Simulation summary

r2SCAN+rVV10 predicts that monoclinic SrTa2S6 (space group C2/m) has an energy above hull of 101 meV/atom, a cohesive energy of 5.42 eV/atom, a density of 4.68 g/cm³ and a formation energy with spin-orbit coupling of -1.299 eV/atom.
DFT-LDA predicts that FeIrPt6 (space group I4/mmm) (+2% biaxial strain in the (001) plane) has a magnetic moment of 0.52 μB/atom.
hybrid DFT (HSE06) predicts that Ba4SrF10 (space group I4/m) has a theoretical least direct gap of 8.84 eV and a theoretical band gap with spin-orbit coupling of 8.74 eV.
r2SCAN + SOC predicts that electron carriers in monoclinic CaGaSbO5 (space group C2/c) has a Seebeck coefficient at 600 K (doping 1e+18 per cm³) of -452 μV/K, a Seebeck coefficient at 600 K (doping 1e+19 per cm³) of -259 μV/K and a Seebeck coefficient at 600 K (doping 1e+20 per cm³) of -97 μV/K.